DFT results

Ti3NiTe6 (R-3) / r2SCAN+rVV10 / conventional cell volume (hexagonal axes, Z = 3): 712.3 Å³
K2ZnGeBr6 (R3, no. 146) / r2SCAN+rVV10 / cell volume (hexagonal axes, Z = 3): 1011 Å³ / volume per atom: 33.71 Å³